DFT results

| crystal | space group | functional | vibrational contribution to the free energy at 50 K [meV/atom] | vibrational contribution to the free energy at 100 K [meV/atom] | vibrational contribution to the free energy at 200 K [meV/atom] | vibrational contribution to the free energy at 298 K [meV/atom] | vibrational contribution to the free energy at 600 K [meV/atom] | vibrational contribution to the free energy at 1000 K [meV/atom] |
|---|---|---|---|---|---|---|---|---|
| CuMg(SeO4)2 | P21/c | r2SCAN | 76 | 74 | 65 | 49 | -34 | -198 |